Computed values

When MgCd2S3 (Cmc21) is calculated with GGA-PBEsol, the lowest optical phonon at the zone centre (negative if imaginary) is 46.80 cm⁻¹, the mean electronic relative permittivity is 5.341 and the long-wavelength refractive index (mean over directions) is 2.311.